1. CeUSbN2 [I4mm]: r2SCAN zz component of the Sb electric-field-gradient tensor in its principal axis system -9.86 ×10²¹ V/m², Sb quadrupolar asymmetry parameter ηQ 0.00, absolute value of eQV_zz/h at the antimony nucleus 130 MHz, highest pure quadrupole resonance frequency of antimony 38.9 MHz, zz component of the N electric-field-gradient tensor in its principal axis system -0.73 ×10²¹ V/m², N quadrupolar asymmetry parameter ηQ 0.06
2. MnSbS2 [R-3m, No. 166]: r2SCAN zz component of the Mn electric-field-gradient tensor in its principal axis system -0.41 ×10²¹ V/m², Mn quadrupolar asymmetry parameter ηQ 0.00, absolute value of eQV_zz/h at the manganese nucleus 3.23 MHz, highest pure quadrupole resonance frequency of manganese 0.970 MHz, zz component of the Sb electric-field-gradient tensor in its principal axis system 23.4 ×10²¹ V/m², Sb quadrupolar asymmetry parameter ηQ 0.00
3. YMnSi2 [P21/m]: r2SCAN zz component of the Y electric-field-gradient tensor in its principal axis system 2.46 ×10²¹ V/m², Y quadrupolar asymmetry parameter ηQ 0.69, zz component of the Mn electric-field-gradient tensor in its principal axis system -4.03 ×10²¹ V/m², Mn quadrupolar asymmetry parameter ηQ 0.78, absolute value of eQV_zz/h at the manganese nucleus 32.2 MHz, highest pure quadrupole resonance frequency of manganese 8.83 MHz
4. Nb4InSiC2 [P-6m2]: r2SCAN zz component of the In electric-field-gradient tensor in its principal axis system -20.7 ×10²¹ V/m², In quadrupolar asymmetry parameter ηQ 0.00, absolute value of eQV_zz/h at the indium nucleus 386 MHz, highest pure quadrupole resonance frequency of indium 64.4 MHz, zz component of the Si electric-field-gradient tensor in its principal axis system -5.17 ×10²¹ V/m², Si quadrupolar asymmetry parameter ηQ 0.00
5. MgFeScO4 [Imma]: r2SCAN+U zz component of the Mg electric-field-gradient tensor in its principal axis system 0.25 ×10²¹ V/m², Mg quadrupolar asymmetry parameter ηQ 0.60, absolute value of eQV_zz/h at the magnesium nucleus 1.20 MHz, highest pure quadrupole resonance frequency of magnesium 0.338 MHz, zz component of the Fe electric-field-gradient tensor in its principal axis system -2.00 ×10²¹ V/m², Fe quadrupolar asymmetry parameter ηQ 0.70
6. BaCaAg [I4mm, No. 107]: r2SCAN zz component of the Ba electric-field-gradient tensor in its principal axis system -6.07 ×10²¹ V/m², Ba quadrupolar asymmetry parameter ηQ 0.00, absolute value of eQV_zz/h at the barium nucleus 34.6 MHz, highest pure quadrupole resonance frequency of barium 17.3 MHz, zz component of the Ca electric-field-gradient tensor in its principal axis system 1.08 ×10²¹ V/m², Ca quadrupolar asymmetry parameter ηQ 0.00
7. FeNi12Rh5 [Cmmm]: r2SCAN zz component of the Fe electric-field-gradient tensor in its principal axis system 3.29 ×10²¹ V/m², Fe quadrupolar asymmetry parameter ηQ 0.00